DFT results

Pt2MgBaO6 [Amm2]
functional: r2SCAN
frequency of the lowest Γ-point optical mode (negative values denote imaginary frequencies): 82.06 1/cm
average electronic part of the relative permittivity: 7.132
n_avg (long-wavelength limit, mean over directions): 2.671

TaLi4O5 [I4/m]
functional: r2SCAN
TC: 159 K
MFA critical temperature Tc: 303 K
Curie-Weiss temperature θCW: 303 K
magnon energy bandwidth: 1270 meV